Simulation summary

Compound & Space group & System & Theory & Remark & Result \\
\hline
orthorhombic AlF3 & Cmcm & interstitial F (F_i), growth conditions giving the lowest defect formation energy & r2SCAN with HSE06 band edges & - & charge-state +1 formation energy (E_F at the VB maximum) 1.33 eV; charge-state 0 formation energy (E_F at the VB maximum) 1.88 eV; charge-state -1 formation energy (E_F at the VB maximum) 7.66 eV \\
orthorhombic Cu3PSe2S2 & Pmn21 & H interstitial defect (H_i), growth conditions giving the lowest defect formation energy & r2SCAN with HSE06 band edges & - & charge-state +1 formation energy (E_F at the VB maximum) 1.08 eV; charge-state 0 formation energy (E_F at the VB maximum) 2.10 eV; charge-state -1 formation energy (E_F at the VB maximum) 2.49 eV \\
hexagonal-diamond Ge & P63/mmc & As at a substitutional site (AsGe), growth conditions giving the lowest defect formation energy & r2SCAN with HSE06 band edges & further charges may be stable & charge-state +1 formation energy (E_F at the VB maximum) 0.40 eV; charge-state 0 formation energy (E_F at the VB maximum) 0.78 eV \\
rhombohedral CaCN2 & R-3m & Na at the Ca position (NaCa), growth conditions giving the lowest defect formation energy & r2SCAN with HSE06 band edges & further charges may be stable & charge-state 0 formation energy (E_F at the VB maximum) 2.41 eV; charge-state -1 formation energy (E_F at the VB maximum) 3.26 eV \\
SbAsO4 & P21/m & Sn on Sb's site, in the growth that favours it most & r2SCAN+rVV10 with HSE06 band edges & - & charge-state 0 formation energy (E_F at the VB maximum) 1.84 eV; charge-state -1 formation energy (E_F at the VB maximum) 3.73 eV \\
rhombohedral Rb2Cd(SeO3)2 & R-3m & interstitial O (O_i), growth conditions giving the lowest defect formation energy & r2SCAN with HSE06 band edges & further charges may be stable & charge-state 0 formation energy (E_F at the VB maximum) 0.81 eV; charge-state -1 formation energy (E_F at the VB maximum) 4.75 eV; charge-state -2 formation energy (E_F at the VB maximum) 8.86 eV \\
orthorhombic Ba4SeS3 & Cmmm & Se antisite on the S site (SeS), Wyckoff position 4e (0.25, 0.25, 0), at the chemical potential limit most favorable to the defect & r2SCAN+rVV10 with HSE06 band edges & - & charge-state +2 formation energy (E_F at the VB maximum) 0.77 eV; charge-state +1 formation energy (E_F at the VB maximum) -0.04 eV; charge-state 0 formation energy (E_F at the VB maximum) 0.19 eV \\
tetragonal TmOI & P4/nmm & Se at the I position (SeI), growth conditions giving the lowest defect formation energy & r2SCAN+rVV10 with HSE06 band edges & - & charge-state +1 formation energy (E_F at the VB maximum) 1.25 eV; charge-state 0 formation energy (E_F at the VB maximum) 1.95 eV; charge-state -1 formation energy (E_F at the VB maximum) 2.90 eV \\
triclinic Li4WO5 & P-1 & C at the O position (CO), 2i site at (0.37, 0.18, 0.96), under the growth conditions most favorable for the defect & r2SCAN with HSE06 band edges & further charges may be stable & charge-state -2 formation energy (E_F at the VB maximum) 10.37 eV \\
triclinic Hg2P2O7·2H2O & P-1 & Ag at the Hg position (AgHg), 2i site at (0.19, 0.23, 0.02), in equilibrium with the host's decomposition products & r2SCAN with HSE06 band edges & - & charge-state +1 formation energy (E_F at the VB maximum) 0.19 eV; charge-state 0 formation energy (E_F at the VB maximum) 0.88 eV; charge-state -1 formation energy (E_F at the VB maximum) 2.81 eV \\
aragonite-type SrCO3 & - & Cl at the O position (ClO), 4c site at fractional coordinates (0.1, 0.25, 0.59), growth optimized for forming this defect & r2SCAN with HSE06 band edges & - & charge-state +1 formation energy (E_F at the VB maximum) -0.27 eV; charge-state 0 formation energy (E_F at the VB maximum) 2.99 eV; charge-state -1 formation energy (E_F at the VB maximum) 6.48 eV \\
pseudobrookite MgTi2O5 & - & interstitial O (O_i), growth conditions giving the lowest defect formation energy & r2SCAN with HSE06 band edges & further charges may be stable & charge-state 0 formation energy (E_F at the VB maximum) 2.03 eV; charge-state -1 formation energy (E_F at the VB maximum) 5.78 eV; charge-state -2 formation energy (E_F at the VB maximum) 8.06 eV \\